crystal	symmetry	case	theory	remark	result
orthorhombic NiPd7Te	Amm2	-	DFT (r2SCAN)	the magnetic order is undecided	magnetic moment 0.21 μB per atom
monoclinic C14H14Cl2N4Zn	P21	-	r²SCAN+rVV10	-	mean Bader basin volume (Zn) 11.7 Å³; mean Bader basin volume (C) 10.2 Å³; mean Bader basin volume (N) 11.3 Å³; mean Bader basin volume (H) 6.2 Å³; mean Bader basin volume (Cl) 34.1 Å³
layered perovskite Na2La2Ti3O10	-	-	DFT (r2SCAN)	-	quadrupole coupling size (La) 11.4 MHz; highest NQR line (La) 2.43 MHz
trigonal SrZn2N2	P-3m1	-	DFT (r2SCAN)	-	electron effective mass 0.14 electron masses
cubic HfSiO4	F-43m	+1.2% uniaxial deformation along [110]	G0W0+BSE	-	binding energy of the lowest direct exciton 1.243 eV; refractive index at 589 nm with excitons 1.583
amorphous Ga0.42Si0.3W0.2In0.08O1.95	-	-	r²SCAN+rVV10	a learned potential made the glass; the cells have voids	electronic dielectric constant 2.99; static dielectric constant 7.76
Ba6Bi2PS	P21/c	-	r²SCAN+rVV10	-	field gradient Vzz (S) -1.50 ×10²¹ V/m²; field gradient's asymmetry (S) 0.92; quadrupole coupling size (S) 2.51 MHz; highest NQR line (S) 1.42 MHz
hexagonal Sc6FeTe2(10-10) slab	P-62m	Sc-terminated, with Te beneath	DFT (r2SCAN)	-	moment within spheres of topmost atoms (Fe) 2.21 μB
triclinic C7H12Li2O11S(100) slab	P-1	terminated by a half layer of H, with a half layer of H4O4, H, HO, 2 C, a half layer of H and O beneath	r²SCAN+rVV10	-	surface energy 0.28 J/m²
tetragonal Cu2MgSnSe4	I-4	119Sn Mössbauer effect	DFT (r2SCAN)	-	isomer shift against CaSnO3 or SnO2 (Sn) 1.89 mm/s; quadrupole splitting (Sn) 0.01 mm/s; field gradient Vzz (Sn) -0.104 ×10²¹ V/m²; field gradient's asymmetry (Sn) 0.00
TeAsCl	P63mc	sheet, 3 layers	rVV10	-	cleavage energy 0.74 J/m²
triclinic C30H38N4O6S2	P-1	-	r²SCAN+rVV10 shifted to the HSE06 gap	-	refractive index at 589 nm (at 26° from b) 1.67; refractive index at 589 nm (at 30° from a) 1.75; refractive index at 589 nm (at 40° from c) 1.88
tetragonal Ba4LiZn3Ge4	I-42m	-	DFT-PBEsol	-	lowest optical phonon at the zone centre (negative if imaginary) 58.80 cm⁻¹
NaLiPb2Br6	R3	-	r²SCAN shifted to the HSE06 gap + spin-orbit coupling	-	refractive index at long wavelengths 2.11; electronic permittivity 4.44; refractive index at 589 nm 2.23; birefringence at long wavelengths 0.040; birefringence at 589 nm 0.051; Abbe number 10
cubic Co2GaGe	Fm-3m	-	DFT (r2SCAN)	-	density 9.17 g/cm³; energy above competing phases 87 meV/atom; cohesive energy 4.10 eV/atom; states at Fermi level 0.31 per eV per atom
B3 BeTe (110) on top of tetragonal CuAlSe2 (110), coincidence cell 3	-	-	r²SCAN+rVV10 with HSE06 band edges	this method missed its lab check	valence offset (film less substrate) 0.64 eV; conduction offset (film less substrate) 0.72 eV
Zn5Al4	I4/mmm	-	DFT (r2SCAN)	-	colour CIELAB (L*) 90; colour CIELAB (a*) 0.00; colour CIELAB (b*) -7; colour CIELAB (C*) 7
Ga3AlSb4	P-43m	interstitial H	hybrid DFT (HSE06)	-	transition level above valence band (+1/-1) 0.55 eV; transition level below conduction band (+1/-1) 0.52 eV
monoclinic Cs2Rb2P2O7	C2/m	-	r²SCAN shifted to the HSE06 gap	-	refractive index at 589 nm (nearly perpendicular to the ab plane) 1.61; refractive index at 589 nm (along b) 1.61; refractive index at 589 nm (at 8° from a) 1.62
hexagonal Ti10Ga3Sb3(10-10) slab	P-62m	-	DFT (r2SCAN)	-	surface energy 1.67 J/m²
Bi3NbO7	P-1	electrons	r²SCAN + spin-orbit coupling	-	Seebeck coefficient at 600 K (doping 1e+18 per cm³) -729 μV/K; Seebeck coefficient at 600 K (doping 1e+19 per cm³) -531 μV/K; Seebeck coefficient at 600 K (doping 1e+20 per cm³) -332 μV/K; Seebeck coefficient at 600 K (doping 1e+21 per cm³) -132 μV/K
orthorhombic MgB2C2	Cmce	vanadium-on-Mg substitution, 8d site (0.15, 0, 0)	r²SCAN with HSE06 band edges	-	transition level above valence band (+2/+1) 0.00 eV; transition level below conduction band (+2/+1) 1.89 eV; transition level above valence band (+1/0) 0.46 eV; transition level below conduction band (+1/0) 1.43 eV; transition level above valence band (0/-1) 1.86 eV; transition level below conduction band (0/-1) 0.03 eV
orthorhombic Ca2MgBiSb	Cmc21	holes	HSE06 + spin-orbit coupling	-	highest power factor over relaxation time (with a coefficient of at least 100 microvolt per K, 300 K) 1.9 ×10¹⁰ W/(m K² s); highest power factor over relaxation time (with a coefficient of at least 100 microvolt per K, 600 K) 6.8 ×10¹⁰ W/(m K² s)
rhombohedral In3CrO6	R-3	T = 300 K	r²SCAN+U	-	frequency below which heat is carried (50%) 56 cm-1; frequency below which heat is carried (90%) 117 cm-1